r2SCAN+rVV10 with HSE06 band edges gives monoclinic HfS3 (001)/TiO2 (110) (P42/mnm) a valence offset (film less substrate) of 1.49 eV and a conduction offset (film less substrate) of 0.05 eV.
r2SCAN+rVV10 with HSE06 band edges predicts that tetragonal SrHBr (001)/tetragonal AgInSe2 (101) has a valence offset (film less substrate) of -1.21 eV and a conduction offset (film less substrate) of 2.68 eV.
r2SCAN+rVV10 with HSE06 band edges predicts that cubic Ag3PO4 (110)/tetragonal GeO2 (100) has a valence offset (film less substrate) of 0.82 eV and a conduction offset (film less substrate) of -1.16 eV.
r2SCAN+rVV10 with HSE06 band edges predicts that orthorhombic Sc2Se3 (001)/cubic GaSb (110) has a valence offset (film less substrate) of -1.10 eV and a conduction offset (film less substrate) of -0.46 eV.
r2SCAN+rVV10 with HSE06 band edges gives orthorhombic BiVO4 (010)/HfO2 (010) (Pbca) a valence offset (film less substrate) of 0.39 eV and a conduction offset (film less substrate) of -2.07 eV.
r2SCAN+rVV10 with HSE06 band edges gives Fddd Ag2SeO4(011) on Pnma LaYO3(100) a valence offset (film less substrate) of -0.35 eV and a conduction offset (film less substrate) of -4.67 eV.
r2SCAN+rVV10 with HSE06 band edges predicts that hexagonal CuAlO2 (10-10)/cubic BaO (100) has a valence offset (film less substrate) of -1.30 eV and a conduction offset (film less substrate) of -1.02 eV.
r2SCAN+rVV10 with HSE06 band edges predicts that F-43m GaAs(110) on P63/mmc SrCuAs(10-10) has a valence offset (film less substrate) of -0.922 eV and a conduction offset (film less substrate) of -0.140 eV.
r2SCAN+rVV10 with HSE06 band edges predicts that R-3m NiCl2(0001) on R-3m CuInO2(01-12) has a valence offset (film less substrate) of -2.12 eV and a conduction offset (film less substrate) of 0.429 eV.
r2SCAN+rVV10 with HSE06 band edges gives trigonal MgBr2 (0001)/cubic BP (110) a valence offset (film less substrate) of -1.91 eV and a conduction offset (film less substrate) of 1.60 eV.
r2SCAN+rVV10 with HSE06 band edges gives spinel ZnRh2O4 (100)/rock-salt MgO (100) a valence offset (film less substrate) of 0.263 eV and a conduction offset (film less substrate) of -3.50 eV.
r2SCAN+rVV10 with HSE06 band edges gives C2/c BiVO4(110) on P-3m1 Ho2O2Se(0001) (remark: 4f levels left out) a valence offset (film less substrate) of -2.09 eV and a conduction offset (film less substrate) of -1.91 eV.
r2SCAN+rVV10 with HSE06 band edges predicts that Amm2 La4O4Se3(110) on F-43m AlP(110) has a valence offset (film less substrate) of -0.0709 eV and a conduction offset (film less substrate) of -0.107 eV.
r2SCAN+rVV10 with HSE06 band edges predicts that c-BN (110)/rhombohedral CdCN2 (01-12) has a valence offset (film less substrate) of 0.322 eV and a conduction offset (film less substrate) of 2.52 eV.
r2SCAN+rVV10 with HSE06 band edges predicts that Fm-3m CdF2(110) on Pna21 CdP2(110), fit 2 has a valence offset (film less substrate) of -4.16 eV and a conduction offset (film less substrate) of -1.06 eV.
r2SCAN+rVV10 with HSE06 band edges predicts that rhombohedral BaNiF6 (10-10)/cubic In2O3 (100) has a valence offset (film less substrate) of -2.54 eV and a conduction offset (film less substrate) of -1.16 eV.
HSE06 gives cubic ZnSe (110)/tetragonal Si3Ge (112) [diamond structure (110)] (remark: not checked against measurements) a valence offset (film less substrate) of -1.25 eV and a conduction offset (film less substrate) of 0.25 eV.
r2SCAN+rVV10 with HSE06 band edges predicts that tetragonal InGaSb2 (100) [zincblende (110)]/tetragonal ZnGeAs2 (110) has a valence offset (film less substrate) of 0.16 eV and a conduction offset (film less substrate) of -0.75 eV.
r2SCAN+rVV10 with HSE06 band edges gives orthorhombic Si2N2O (100)/tetragonal SnO2 (101), lattice match 2 a valence offset (film less substrate) of 0.964 eV and a conduction offset (film less substrate) of 4.76 eV.
r2SCAN+rVV10 with HSE06 band edges gives Pnma Sn2S3(001) on Pnma MgB4(100) a valence offset (film less substrate) of -1.51 eV and a conduction offset (film less substrate) of -0.96 eV.
r2SCAN+rVV10 with HSE06 band edges predicts that rhombohedral ZnGeO3 (0001)/rhombohedral Al2O3 (0001) has a valence offset (film less substrate) of -0.866 eV and a conduction offset (film less substrate) of -4.60 eV.
r2SCAN+rVV10 with HSE06 band edges predicts that R-3c AlF3(10-14) on I-43m Li3NbO4(110) has a valence offset (film less substrate) of -3.58 eV and a conduction offset (film less substrate) of 1.68 eV.
r2SCAN+rVV10 with HSE06 band edges gives Cm AlGa3N4(010) [wurtzite (11-20)] on P-4m2 AlInP2(100) [zincblende (110)] a valence offset (film less substrate) of -1.46 eV and a conduction offset (film less substrate) of 0.08 eV.
r2SCAN+rVV10 with HSE06 band edges gives half-Heusler TaRuSb (110)/rhombohedral Ba2BiSbO6 (10-14) a valence offset (film less substrate) of 1.49 eV.
r2SCAN+rVV10 with HSE06 band edges predicts that tetragonal CuAlSe2 (101)/tetragonal ZnGeP2 (101), lattice match 2 (remark: this method missed its lab check) has a valence offset (film less substrate) of -0.47 eV.
r2SCAN+rVV10 with HSE06 band edges gives cubic Si (110)/tetragonal InGaP2 (112) [zincblende (110)], lattice match 2 a valence offset (film less substrate) of 0.0452 eV and a conduction offset (film less substrate) of -0.620 eV.
r2SCAN+rVV10 with HSE06 band edges predicts that Pmc21 AlInN2(010) [wurtzite (10-10)] on Fd-3m Si(100), fit 3 has a valence offset (film less substrate) of -1.88 eV and a conduction offset (film less substrate) of -0.478 eV.
r2SCAN+rVV10 with HSE06 band edges gives I-4 ZnGa2Se4(100) on F-43m AlAs(100) a valence offset (film less substrate) of -0.31 eV and a conduction offset (film less substrate) of 0.14 eV.
r2SCAN+rVV10 with HSE06 band edges predicts that tetragonal BaS3 (100)/tetragonal LaOCl (001) has a valence offset (film less substrate) of 1.91 eV and a conduction offset (film less substrate) of -1.24 eV.
r2SCAN+rVV10 with HSE06 band edges gives cubic GaSb (110)/cubic RbH (110), lattice match 3 a valence offset (film less substrate) of 3.22 eV and a conduction offset (film less substrate) of -0.0714 eV.
r2SCAN+rVV10 with HSE06 band edges gives orthorhombic BaB2Se6 (001)/cubic Cs2TeCl6 (100) a valence offset (film less substrate) of 0.29 eV and a conduction offset (film less substrate) of -0.31 eV.
r2SCAN+rVV10 with HSE06 band edges predicts that sillenite Bi12GeO20 (100)/cubic GaN (100) has a valence offset (film less substrate) of -0.41 eV.